Simulation summary

With PET-OMAD-S (machine-learned potential), we obtain for Y₂MgAl (P4/mmm, No. 123) a C44 of 50.55 GPa, an isotropic Poisson ratio (VRH) of 0.283, a longitudinal wave velocity of the polycrystalline aggregate of 4.644 km/s, a vt (polycrystal) of 2.554 km/s and a θD from the mean sound velocity of 291.7 K.
Calculations on BaMgTiSe₄ (P4/nbm, No. 125) with SevenNet-0 (machine-learned potential) yield a C44 of 6.96 GPa, an isotropic Poisson ratio (VRH) of 0.306, a longitudinal wave velocity of the polycrystalline aggregate of 2.874 km/s, a vt (polycrystal) of 1.520 km/s and a θD from the mean sound velocity of 159.1 K.
With PET-OMAD-S (machine-learned potential), we obtain for NbZnGa (P4/nmm, No. 129) a C44 of 9.01 GPa, an isotropic Poisson ratio (VRH) of 0.368, a longitudinal wave velocity of the polycrystalline aggregate of 4.769 km/s, a vt (polycrystal) of 2.178 km/s and a θD from the mean sound velocity of 294.1 K.
Calculations on PtNi₆ (R-3, No. 148) with EAM (force field) yield a C44 of 67.64 GPa, an isotropic Poisson ratio (VRH) of 0.326, a longitudinal wave velocity of the polycrystalline aggregate of 5.094 km/s, a vt (polycrystal) of 2.587 km/s and a θD from the mean sound velocity of 386.5 K.
Calculations on Mo₃W₂Al (P4/mmm, No. 123) with PET-OMat-S (machine-learned potential) yield a C44 of 83.67 GPa, an isotropic Poisson ratio (VRH) of 0.332, a longitudinal wave velocity of the polycrystalline aggregate of 5.310 km/s, a vt (polycrystal) of 2.664 km/s and a θD from the mean sound velocity of 354.9 K.
Calculations on FeCo₉Pt₂ (P3m1, No. 156) with EAM (force field) yield a C44 of 61.37 GPa, an isotropic Poisson ratio (VRH) of 0.366, a longitudinal wave velocity of the polycrystalline aggregate of 4.776 km/s, a vt (polycrystal) of 2.192 km/s and a θD from the mean sound velocity of 324.0 K.
With MACE-MPA-0 (machine-learned potential), we obtain for Sc₂TiAs₃ (P-3m1, No. 164) a C44 of 80.00 GPa, an isotropic Poisson ratio (VRH) of 0.217, a longitudinal wave velocity of the polycrystalline aggregate of 5.739 km/s, a vt (polycrystal) of 3.450 km/s and a θD from the mean sound velocity of 423.4 K.
Calculations on VNi₂Ge (I4/mmm, No. 139) with PET-OMat-S (machine-learned potential) yield a C44 of 46.46 GPa, an isotropic Poisson ratio (VRH) of 0.385, a longitudinal wave velocity of the polycrystalline aggregate of 5.504 km/s, a vt (polycrystal) of 2.378 km/s and a θD from the mean sound velocity of 347.6 K.
Calculations on ordered ScAl₀.₅In₀.₅ (Fm-3m, No. 225) with HSE06 yield a C44 of 75.48 GPa and an isotropic Poisson ratio (VRH) of 0.317.
Calculations on CuGaGe (F-43m, No. 216) with r2SCAN yield a C44 of 37.48 GPa, an isotropic Poisson ratio (VRH) of 0.363, a longitudinal wave velocity of the polycrystalline aggregate of 4.360 km/s, a vt (polycrystal) of 2.022 km/s and a θD from the mean sound velocity of 267.6 K.
With rigid-ion Morse (force field), we obtain for SrAl2ZrO6 (P4/mmm) a C44 of 124.0 GPa, an isotropic Poisson ratio (VRH) of 0.316, a longitudinal wave velocity of the polycrystalline aggregate of 7.743 km/s, a vt (polycrystal) of 4.019 km/s and a θD from the mean sound velocity of 618.1 K.
Calculations on Sn5Ge2Pb3 (R3m) with MACE-MPA-0 (machine-learned potential) yield a C44 of 7.99 GPa, an isotropic Poisson ratio (VRH) of 0.378, a longitudinal wave velocity of the polycrystalline aggregate of 2.674 km/s, a vt (polycrystal) of 1.183 km/s and a θD from the mean sound velocity of 121.3 K.